Calculated properties

## Cs2NdInCl6 in P21/c
r2SCAN+rVV10 results
number of electrons in occupied 3p states per Cl atom: 5.5
band center ε_3p − E_VBM of occupied Cl states: -2.60 eV

## Ba2InSn7 in #115
r²SCAN results
number of electrons in occupied 5s states per Sn atom: 1.5
barycentre of the filled part of the Sn 5s band referenced to the Fermi energy: -7.40 eV
number of electrons in occupied 5p states per Sn atom: 2.8
barycentre of the filled part of the Sn 5p band referenced to the Fermi energy: -3.04 eV